formula  space group  method  result
CuCoPdO4  Imma  r²SCAN+U  square root of the a-axis mean-square displacement of Cu at 298 K 0.085 angstrom; rms vibrational amplitude of Cu in the b direction at 298 K 0.085 angstrom; r.m.s. amplitude of thermal vibration of Cu along the c-axis at T = 298 K 0.084 angstrom; square root of the a-axis mean-square displacement of Co at 298 K 0.053 angstrom; rms vibrational amplitude of Co in the b direction at 298 K 0.055 angstrom; r.m.s. amplitude of thermal vibration of Co along the c-axis at T = 298 K 0.054 angstrom
ordered SrSe0.25S0.75  C2/m, monoclinic  r²SCAN+rVV10  square root of the a-axis mean-square displacement of S at 298 K 0.093 angstrom; rms vibrational amplitude of S in the b direction at 298 K 0.092 angstrom; r.m.s. amplitude of thermal vibration of S along the c-axis at T = 298 K 0.093 angstrom
LiTiO(PO4)  Pnma  DFT-r2SCAN  square root of the a-axis mean-square displacement of P at 298 K 0.067 angstrom; rms vibrational amplitude of P in the b direction at 298 K 0.058 angstrom; r.m.s. amplitude of thermal vibration of P along the c-axis at T = 298 K 0.059 angstrom; square root of the a-axis mean-square displacement of O at 298 K 0.088 angstrom; rms vibrational amplitude of O in the b direction at 298 K 0.088 angstrom; r.m.s. amplitude of thermal vibration of O along the c-axis at T = 298 K 0.081 angstrom
Sr4N2HBr  R-3m, rhombohedral  DFT-r2SCAN  r.m.s. amplitude of thermal vibration of Br along the c-axis at T = 298 K 0.103 angstrom; root mean square atomic displacement (Br, ⊥ c, 298 K) 0.111 angstrom
NiSbAsO6  P-31c, trigonal  r²SCAN+U  r.m.s. amplitude of thermal vibration of O along the c-axis at T = 298 K 0.072 angstrom; root mean square atomic displacement (O, ⊥ c, 298 K) 0.067 angstrom
hexagonal potassium hexafluorosilicate  -  DFT-r2SCAN  r.m.s. amplitude of thermal vibration of K along the c-axis at T = 298 K 0.144 angstrom; root mean square atomic displacement (K, ⊥ c, 298 K) 0.131 angstrom; r.m.s. amplitude of thermal vibration of Si along the c-axis at T = 298 K 0.112 angstrom; root mean square atomic displacement (Si, ⊥ c, 298 K) 0.106 angstrom; r.m.s. amplitude of thermal vibration of F along the c-axis at T = 298 K 0.146 angstrom; root mean square atomic displacement (F, ⊥ c, 298 K) 0.139 angstrom
La4MgSi3O13  P63  DFT-r2SCAN  r.m.s. amplitude of thermal vibration of O along the c-axis at T = 298 K 0.092 angstrom; root mean square atomic displacement (O, ⊥ c, 298 K) 0.092 angstrom
CrLaSrO4  I4mm, tetragonal  r²SCAN+U  r.m.s. amplitude of thermal vibration of Sr along the c-axis at T = 298 K 0.060 angstrom; root mean square atomic displacement (Sr, ⊥ c, 298 K) 0.078 angstrom; r.m.s. amplitude of thermal vibration of La along the c-axis at T = 298 K 0.057 angstrom; root mean square atomic displacement (La, ⊥ c, 298 K) 0.074 angstrom; r.m.s. amplitude of thermal vibration of Cr along the c-axis at T = 298 K 0.061 angstrom; root mean square atomic displacement (Cr, ⊥ c, 298 K) 0.049 angstrom
BeHg3Se4  I-42m, tetragonal  r²SCAN+rVV10  r.m.s. amplitude of thermal vibration of Hg along the c-axis at T = 298 K 0.184 angstrom; root mean square atomic displacement (Hg, ⊥ c, 298 K) 0.187 angstrom; r.m.s. amplitude of thermal vibration of Be along the c-axis at T = 298 K 0.120 angstrom; root mean square atomic displacement (Be, ⊥ c, 298 K) 0.119 angstrom; r.m.s. amplitude of thermal vibration of Se along the c-axis at T = 298 K 0.129 angstrom; root mean square atomic displacement (Se, ⊥ c, 298 K) 0.127 angstrom
NaYPO4F  C2/m, monoclinic  DFT-r2SCAN  square root of the a-axis mean-square displacement of Na at 298 K 0.180 angstrom; rms vibrational amplitude of Na in the b direction at 298 K 0.110 angstrom; r.m.s. amplitude of thermal vibration of Na along the c-axis at T = 298 K 0.133 angstrom; square root of the a-axis mean-square displacement of Y at 298 K 0.067 angstrom; rms vibrational amplitude of Y in the b direction at 298 K 0.064 angstrom; r.m.s. amplitude of thermal vibration of Y along the c-axis at T = 298 K 0.066 angstrom
LiInC2N4  Pbcn, orthorhombic  DFT-r2SCAN  square root of the a-axis mean-square displacement of C at 298 K 0.087 angstrom; rms vibrational amplitude of C in the b direction at 298 K 0.101 angstrom; r.m.s. amplitude of thermal vibration of C along the c-axis at T = 298 K 0.099 angstrom; square root of the a-axis mean-square displacement of N at 298 K 0.090 angstrom; rms vibrational amplitude of N in the b direction at 298 K 0.124 angstrom; r.m.s. amplitude of thermal vibration of N along the c-axis at T = 298 K 0.123 angstrom
ZrCrSbO6  P4_2nm, tetragonal  r²SCAN+U  r.m.s. amplitude of thermal vibration of O along the c-axis at T = 298 K 0.065 angstrom; root mean square atomic displacement (O, ⊥ c, 298 K) 0.076 angstrom
In4ZnP4S  R3m, rhombohedral  r²SCAN+rVV10  r.m.s. amplitude of thermal vibration of S along the c-axis at T = 298 K 0.093 angstrom; root mean square atomic displacement (S, ⊥ c, 298 K) 0.101 angstrom
strontium pyroantimonate  Imma, orthorhombic  DFT-r2SCAN  square root of the a-axis mean-square displacement of Sr at 298 K 0.072 angstrom; rms vibrational amplitude of Sr in the b direction at 298 K 0.084 angstrom; r.m.s. amplitude of thermal vibration of Sr along the c-axis at T = 298 K 0.102 angstrom; square root of the a-axis mean-square displacement of Sb at 298 K 0.051 angstrom; rms vibrational amplitude of Sb in the b direction at 298 K 0.052 angstrom; r.m.s. amplitude of thermal vibration of Sb along the c-axis at T = 298 K 0.053 angstrom
V2MnSe2S2  C2/m, monoclinic  DFT-r2SCAN  square root of the a-axis mean-square displacement of Mn at 298 K 0.104 angstrom; rms vibrational amplitude of Mn in the b direction at 298 K 0.114 angstrom; r.m.s. amplitude of thermal vibration of Mn along the c-axis at T = 298 K 0.107 angstrom; square root of the a-axis mean-square displacement of V at 298 K 0.080 angstrom; rms vibrational amplitude of V in the b direction at 298 K 0.076 angstrom; r.m.s. amplitude of thermal vibration of V along the c-axis at T = 298 K 0.076 angstrom
GaFeNd3S7  P6_3, hexagonal  DFT-r2SCAN  r.m.s. amplitude of thermal vibration of S along the c-axis at T = 298 K 0.095 angstrom; root mean square atomic displacement (S, ⊥ c, 298 K) 0.095 angstrom